DFT results

Y2FeCoSi2 in No. 115 by r2SCAN meta-GGA -> maximum ρλ over the transport axes 26.5 ×10⁻¹⁶ Ω m², current spin polarisation P -8 %
Mg4IrPd3 in P4/mmm by r2SCAN meta-GGA -> maximum ρλ over the transport axes 18.0 ×10⁻¹⁶ Ω m²
LaCoNiGe2 in No. 119 by r2SCAN meta-GGA -> maximum ρλ over the transport axes 17.0 ×10⁻¹⁶ Ω m², current spin polarisation P 39 %
Ca2Rh2Ge in No. 15 by r2SCAN meta-GGA -> maximum ρλ over the transport axes 44.9 ×10⁻¹⁶ Ω m²
ThPd6Pb in No. 123 by r2SCAN meta-GGA -> maximum ρλ over the transport axes 36.0 ×10⁻¹⁶ Ω m²
VCrPd6 in No. 123 by r2SCAN meta-GGA -> maximum ρλ over the transport axes 16.6 ×10⁻¹⁶ Ω m²
Mg2PdAl6 in No. 164 by r2SCAN meta-GGA -> maximum ρλ over the transport axes 15.5 ×10⁻¹⁶ Ω m²
ScHf5Ru4 in No. 123 by r2SCAN meta-GGA -> maximum ρλ over the transport axes 74.3 ×10⁻¹⁶ Ω m²
Nb2V4Ga3N3 in No. 15 by r2SCAN meta-GGA -> maximum ρλ over the transport axes 67.3 ×10⁻¹⁶ Ω m²
RhZnGa2 in No. 63 by r2SCAN meta-GGA -> maximum ρλ over the transport axes 17.8 ×10⁻¹⁶ Ω m²
Ba6PdAg2N in No. 14 by r2SCAN meta-GGA -> maximum ρλ over the transport axes 50.2 ×10⁻¹⁶ Ω m²
Co3Pt in No. 59 by r2SCAN meta-GGA -> maximum ρλ over the transport axes 12.9 ×10⁻¹⁶ Ω m², current spin polarisation P 66 %
PdCuSi in No. 129 by r2SCAN meta-GGA -> maximum ρλ over the transport axes 11.2 ×10⁻¹⁶ Ω m²
Ti5C3As2 in No. 166 by r2SCAN meta-GGA -> maximum ρλ over the transport axes 15.1 ×10⁻¹⁶ Ω m²
Hf2Fe3Co in R-3m by r2SCAN meta-GGA -> maximum ρλ over the transport axes 13.5 ×10⁻¹⁶ Ω m², current spin polarisation P 16 %
Sc4RuPd2Sn in No. 166 by r2SCAN meta-GGA -> maximum ρλ over the transport axes 31.7 ×10⁻¹⁶ Ω m²
La3Cu4Zn4 in No. 71 by r2SCAN meta-GGA -> maximum ρλ over the transport axes 21.1 ×10⁻¹⁶ Ω m²
Ca3PtAl3Si2 in No. 189 by r2SCAN meta-GGA -> maximum ρλ over the transport axes 30.5 ×10⁻¹⁶ Ω m²
CaAcOsO6 in P312 by r2SCAN meta-GGA -> maximum ρλ over the transport axes 70.5 ×10⁻¹⁶ Ω m², current spin polarisation P 100 %
ZrTi3Ru4 in No. 47 by r2SCAN meta-GGA -> maximum ρλ over the transport axes 17.8 ×10⁻¹⁶ Ω m²
Ca3PdAu3 in No. 12 by r2SCAN meta-GGA -> maximum ρλ over the transport axes 31.7 ×10⁻¹⁶ Ω m²
Ta2MoS6 in No. 12 by r2SCAN+rVV10 -> maximum ρλ over the transport axes 157 ×10⁻¹⁶ Ω m²
Ni6GeSb in No. 25 by r2SCAN meta-GGA -> maximum ρλ over the transport axes 12.9 ×10⁻¹⁶ Ω m²
Zr3Rh2PdZn2Al in No. 38 by r2SCAN meta-GGA -> maximum ρλ over the transport axes 20.1 ×10⁻¹⁶ Ω m²